{"compound": "WMoS2Se2", "space_group": "Cm", "method": "PBE+D3(BJ)", "cell volume V [Å³]": 223.2, "number of atoms in the cell": 12}
{"compound": "AuFeV", "space_group": "#129", "method": "DFT-PBEsol", "conventional cell volume (Z = 2) [Å³]": 81.30}